MgNiRhAl5 (space group P31m)
functional: r²SCAN
formation energy: -0.51 eV/atom

IrRh₂Zn₉ (space group P1̄)
functional: r²SCAN
formation energy: -0.26 eV/atom

Ag₂Cs₂HfS₃Se (space group P1)
functional: r²SCAN
formation energy: -1.23 eV/atom

Li₃Mn₃RhS₈ (space group R3̄m)
functional: r²SCAN
formation energy: -1.01 eV/atom

MnNiTe₆ (space group R3̄)
functional: r²SCAN
formation energy: -0.09 eV/atom

ordered Ge₀.₂₅Sn₀.₇₅ (space group I4̄2d)
functional: r²SCAN
formation energy: 0.02 eV/atom

Ag₂F₅OSb (space group Imm2)
functional: r2SCAN+D3(BJ)
remark: doubtful: it includes the strain energy of another functional's geometry
formation energy: -1.70 eV/atom

BiIn₂Sb (space group I4̄2d)
functional: r²SCAN
formation energy: -0.16 eV/atom

RuZr₃ (space group Immm)
functional: r2SCAN+D3(BJ)+SOC
formation energy: -0.34 eV/atom

Si₂Th₃ (space group P4/mbm)
functional: rVV10
formation energy: -0.60 eV/atom
observed: formation enthalpy -284.9 kJ/mol (tetragonal, 298 K)

Ca8Ir2Ga (space group C2/m)
functional: r²SCAN
formation energy: -0.28 eV/atom

CsIF6 (space group R-3m)
functional: PBEsol
formation energy: -2.02 eV/atom